crystal  symmetry  theory  result
C11H15NO2  P21  r2SCAN+rVV10  elastic tensor component C11 17.5 GPa; elastic tensor component C12 9.4 GPa; elastic tensor component C13 10.9 GPa; elastic tensor component C22 37.9 GPa; elastic tensor component C23 5.8 GPa; elastic tensor component C33 23.8 GPa
Cr3Sr2O8  P-1  r2SCAN+U  elastic tensor component C44 27.1 GPa; elastic tensor component C55 59.5 GPa; elastic tensor component C66 59.6 GPa; elastic tensor component C14 1.4 GPa; elastic tensor component C15 7.5 GPa; elastic tensor component C16 -10.3 GPa